First-principles data

cubic CrCoIrAl in No. 216 | r2SCAN | B0: 228 GPa
monoclinic TlOsH₂Br₈ in No. 12 | r2SCAN+rVV10 | CBM effective mass: 1.60 m_0
monoclinic Rb₂TiSi₆O₁₅ in No. 9 | r2SCAN (remark: signs depend on the cell's orientation) | r11: -0.66 pm/V | r21: -0.49 pm/V | r51: 0.47 pm/V | r31: -0.34 pm/V | r23: 0.28 pm/V | r62: 0.23 pm/V
trigonal TlCaScBr₆ in No. 163 | r2SCAN+rVV10 | E_hull: 29 meV/atom | cohesive energy of the solid: 3.79 eV atom⁻¹ | mass per unit volume: 4.17 g/cm^3 | ΔEf with SOC: -1.808 eV atom⁻¹
orthorhombic LiHg₂InS₄ in No. 31 | r2SCANh+SOC | theoretical minimum direct band gap: 1.823 eV
monoclinic Ba₂Mn(PO₄)₂ in No. 14 | HSE06 | largest absolute integrated magnetization in any Mn atomic sphere: 4.24 Bohr magnetons
tetragonal CsK₄CuO₂Se in No. 123 | MACE-MPA-0 (machine-learned potential) | formation energy from the elements: -1.1 eV atom⁻¹
monoclinic SrCu₂GeS₂Se₂ in No. 5 | HSE06 | formation energy from the elements: -0.9 eV atom⁻¹
triclinic C₁₀H₂₆Co₃N₄O₂₀P₄ in No. 2 | r2SCAN+U+rVV10 | electron DOS mass mde: 17 m_0 | conduction band effective density of states Nc at 300 K: 1.8e+21 per cm³ | splitting between the lowest CB and the next like-spin CB: 0.00 eV | absolute energy difference between the majority- and minority-spin conduction band edges: 0.04 eV | effective mass of a hole (m*h): 14 m_0 | hole density-of-states effective mass: 11 m_0
tetragonal BaCaRh₂Ge₂ in No. 99 | r2SCAN+rVV10 | average volume of barium atoms by Bader partitioning: 32.7 Å³ | average volume of calcium atoms by Bader partitioning: 17.8 Å³ | average volume of rhodium atoms by Bader partitioning: 19.1 Å³ | average volume of germanium atoms by Bader partitioning: 27.3 Å³
C15H13BrO4 in P-1 | r2SCAN+rVV10 | hole mass along an axis tilted 13° from [101̄]: 9.3 m_0 | mh* (11° from b): 28 m_0 | hole effective mass at 25° from the a* axis: 36 m_0
fcc Pd(100)/cubic Lu₂O₃(110) stack, coincidence cell 2 | r2SCAN+rVV10 with HSE06 band edges (remark: this method failed a lab check: a barrier's change between two metals on one substrate) | Schottky barrier Φn: 2.95 eV | Schottky barrier Φp: 2.77 eV
tetragonal MgFeGe in No. 129, j: 0.95, double counting: fixed, bands: r2scan, kelvin: 600 | r2SCAN+DMFT at 600 K with J = 0.95 eV and a fixed double counting, paramagnetic | energy gap from paramagnetic DMFT: 0.0 eV | maximum persistent local magnetic moment along one axis in the paramagnetic state (DMFT): 0.73 Bohr magnetons | largest instantaneous local magnetic moment along one axis from DMFT: 1.90 Bohr magnetons
cubic Ba₂PrSbO₆ in No. 225 | r2SCAN (remark: 4f levels left out) | E_hull: 8 meV/atom | mass per unit volume: 6.52 g/cm^3 | ΔEf with SOC: -2.816 eV atom⁻¹ [observed: density 6.676 g/cm³]
Mn2CuSb3 in P-4m2 | r2SCAN | magnitude of the Cu quadrupole coupling constant: 3.36 MHz | highest nuclear quadrupole resonance frequency of copper: 1.68 MHz
monoclinic Ba₈AgO₂ in No. 15 | r2SCAN+rVV10 | elastic constant C11: 17.4 GPa | elastic constant C12: 9.6 GPa | elastic constant C13: 6.1 GPa | elastic constant C22: 16.0 GPa | elastic constant C23: 6.4 GPa | elastic constant C33: 14.3 GPa